Computed values

Q: What does r²SCAN give for Ni23B6 (Fm-3m, #225)?
A: The mean Bader basin volume (Ni) is 10.2 Å³ and the mean Bader basin volume (B) is 7.0 Å³.

Q: What does r2SCAN + spin-orbit coupling give for Mn2CoZnN (P4/mmm, #123)?
A: The spin magnetisation is 1.60 T.

Q: What does HSE06 + spin-orbit coupling give for electrons in BiNbO4 (C2/c)?
A: The highest power factor over relaxation time (300 K) is 15 ×10¹⁰ W/(m K² s), the highest power factor over relaxation time (600 K) is 33 ×10¹⁰ W/(m K² s) and the highest power factor over relaxation time (900 K) is 44 ×10¹⁰ W/(m K² s).

Task: estimate the r²SCAN result for Hf3RhAu2Al3 (P-62m).
Answer: plasma frequency 3.03 eV, rms Fermi velocity 4.15 ×10⁵ m/s, resistivity times mean free path 24.8 ×10⁻¹⁶ Ω m², lowest plasma frequency 2.27 eV, highest plasma frequency 4.15 eV and resistivity times mean free path along best axis 12.4 ×10⁻¹⁶ Ω m²

Task: estimate the r2SCAN+rVV10 result for RbAcSiSe4 (P21/m, #11).
Answer: electrons per atom (filled shells, Se 4p) 4.6 and band centre from the valence band top (filled shells, Se 4p) -1.80 eV

Q: What does r²SCAN give for Li8PtO6 (R-3, #148)?
A: The electron Frohlich coupling is 4.25, the electron polaron binding is 349 meV, the electron polaron mass is 11 m_e, the hole Frohlich coupling is 3.89, the hole polaron binding is 317 meV and the hole polaron mass is 7.6 m_e.

Q: What does r²SCAN give for Sr2ScPd3As4 (P-4m2, #115)?
A: The volume is 20.9 Å³ per atom.

Task: estimate the HSE06 result for a missing Ca atom (v_Ca) in CaZn2As2 (P-3m1, #164).
Answer: transition level above valence band (0/-1) 0.01 eV, transition level below conduction band (0/-1) 1.27 eV, transition level above valence band (-1/-2) 0.06 eV and transition level below conduction band (-1/-2) 1.22 eV

Task: estimate the r²SCAN result for CoRhAs6 (C2/m, #12).
Answer: elastic constant (C44) 83.4 GPa, elastic constant (C55) 98.7 GPa, elastic constant (C66) 81.8 GPa, elastic constant (C15) 7.1 GPa, elastic constant (C25) -0.1 GPa and elastic constant (C35) -7.2 GPa

Q: What does r²SCAN give for the (111) surface of Fe5O8 (C2/m) (ending in O over Fe2O2, O and Fe)?
A: The surface energy is 0.86 J/m².

Q: What does r2SCAN+U+rVV10 shifted to the HSE06 gap give for CeMnBr6 (P-31m, #162)?
A: The theoretical onset above band gap is 0.13 eV, the onset of direct absorption at 10 per μm is 2.20 eV, the direct absorption at 589 nm is 0.77 per μm and the efficiency of an ideal solar cell 0.5 μm thick by direct absorption is 20.0 %.

Task: estimate the r2SCAN+rVV10 shifted to the HSE06 gap result for Tl2InPuBr8 (P2/m).
Answer: refractive index at 589 nm (at 39° from a) 1.90, refractive index at 589 nm (along b) 1.97 and refractive index at 589 nm (at 39° from c) 2.05

Q: What does r2SCAN+rVV10 give for Sc and Te on each other's sites in Sc2TeSe2 (Immm) (charge: 0) (remark: ends as another defect, in which an exchanged atom lies far from the site that it was given)?
A: The energy to exchange two nearby atoms is 2.12 eV.

Q: What does r²SCAN give for alpha-BeH2?
A: The magnetic moment is 0.00 μB per atom.

Task: estimate the r²SCAN result for Y2Ir3Cu (P63/mmc, #194).
Answer: theoretical band gap 0.00 eV

Q: What does HSE06 give for Ag at an interstitial site (Ag_i) in Al40O60 glass (at.%) (remark: this method failed its lab check; a learned potential made the glass; often metastable)?
A: The standard deviation over sites of the transition level above valence band (+3/+2) is 0.32 eV.